tetragonal KCo2Se2 (I4/mmm)
functional: DFT (PBEsol)
remark: other calculations of this phase find no net moment
net magnetic moment per formula unit: 1.73 μB

rhombohedral CuZnSe2 (R3m)
functional: DFT (PBEsol)
net magnetic moment per formula unit: 0.00 μB

cubic Co2Pd14S7 (P-43m)
functional: DFT (r2SCAN)
remark: the magnetic order is undecided
total spin moment: 4.12 μB per formula unit

orthorhombic RhIrSnTe (Pmn21)
functional: r2SCAN+rVV10
net moment: 0.00 μB per formula unit

orthorhombic YZn3 (Pnma)
functional: DFT (r2SCAN)
net moment: 0.00 μB/formula unit

rhombohedral Ba4O3 (R-3m)
functional: optB86b-vdW
net magnetic moment: 0.00 μB/formula unit

orthorhombic AcPdGa3 (Cmcm)
functional: DFT (r2SCAN)
total spin moment: 0.00 μB/formula unit

hexagonal Mn3Sn (P63/mmc)
functional: DFT (r2SCAN)
remark: other calculations of this phase find no net moment
total spin moment: 9.20 μB/formula unit